First-principles data

- melt-quenched amorphous SiBON (30.9 at.% Si, 10.9 at.% B, 18.6 at.% O and 39.6 at.% N): r2SCAN+rVV10 (remark: a learned potential made the glass) density 2.699 g/cm³, Young's modulus 176.200 GPa, mean coordination of the cations 3.711, mean bond length 1.656 Å, formation energy -1.514 eV/atom
- monoclinic CaTbFeCoSi4 (space group P21/m, #11): DFT-r2SCAN density 5.37 g/cm³, energy above competing phases 32 meV/atom, states at Fermi level 0.35 per eV per atom
- amorphous Sb22As18Se60: r2SCAN+rVV10 (remark: a learned potential made the glass) density 4.89 g/cm³
- melt-quenched amorphous SiAlON (22.2 at.% Si, 18.2 at.% Al, 35.8 at.% O and 23.9 at.% N): r2SCAN+rVV10 (remark: a learned potential made the glass) density 2.942 g/cm³, Young's modulus 163.960 GPa, mean coordination of the cations 4.197, mean bond length 1.764 Å, formation energy -2.238 eV/atom
- melt-quenched amorphous SiLaTaON (16.5 at.% Si, 14.2 at.% La, 7.7 at.% Ta, 37.6 at.% O and 24 at.% N): a learned potential density 5.517 g/cm³, number density 69.708 atoms/nm³, mean coordination of the cations 5.468
- trigonal Sr4SnTe5 (space group P-3m1, #164): r2SCAN+rVV10 density 5.07 g/cm³, cohesive energy 4.02 eV/atom
- AgRuO3 (space group R-3): DFT-r2SCAN (remark: elastically unstable) density 6.72 g/cm³
- tetragonal TlPbBr3 (space group I4/mcm, #140): DFT-r2SCAN density 5.680 g/cm³, mean distance to the nearest neighbour 3.083 Å, lattice constant a 8.020 Å, lattice constant c 11.84 Å, shortest distance from Pb to another atom 2.960 Å